SrPbFeNbO6 (F-43m) / revTPSS (remark: not the ground state) / conventional cell volume 515.5 Å³ / number of atoms in the cell 40
MgP4 (#92) / DFT-r2SCAN / unit cell volume (20 atoms) 394.2 Å³
Cs2CrO3 (#63) / r2SCAN+U / unit cell volume 537.4 Å³ / number of formula units Z 4 / volume per atom 22.39 Å³
ScAsS4 (#82) / DFT (LDA) / cell volume 258.2 Å³ / number of formula units Z 2 / volume per atom 21.52 Å³
famatinite-type Cu3AsSe4 / HSE03 / cell volume (16 atoms) 347.3 Å³
rock-salt SnTe / DFT-r2SCAN / cell volume V (Z = 4) 258.4 Å³
Cd2AsBr (#160) / PET-OMat-S (machine-learned potential) / unit cell volume (hexagonal axes) 397.5 Å³ / number of atoms in the cell 12
Ti2MnRh5B2 (#127) / DFT-r2SCAN / cell volume V 253.8 Å³ / number of formula units Z 2
BaBeSiO4 (#8) / DFT-HSE06 / conventional cell volume 191.2 Å³ / number of atoms in the cell 14
NaLiNb2O6 (Cmmm) / DFT-PBE / unit cell volume 237.6 Å³ / number of atoms in the cell 20 / volume per atom 11.88 Å³
Co2MnFe (P4/mmm) / DFT-PBEsol / volume of the conventional unit cell (Z = 1) 44.49 Å³ / volume per atom 11.12 Å³
TaAgGa2 (#123) / PET-OMat-S (machine-learned potential) / cell volume 66.13 Å³ / number of atoms in the cell 4 / volume per atom 16.53 Å³
Pd13S2 (P-1) / r2SCAN+rVV10 / volume of the conventional unit cell (Z = 1) 227.1 Å³
NbWS3Se (#12) / GFN1-xTB (tight binding) (remark: doubtful: the cells may differ in a second way, such as a distortion that only some of them made, so their differences needn't come from the stated change) / volume of the conventional unit cell (24 atoms) 409.1 Å³ / volume per atom 17.05 Å³
BaTiOF4 (#57) / DFT-r2SCAN / unit cell volume (28 atoms) 391.7 Å³
Sc4GeP3 (#221) / DFT-r2SCAN / unit cell volume 154.6 Å³ / number of atoms in the cell 8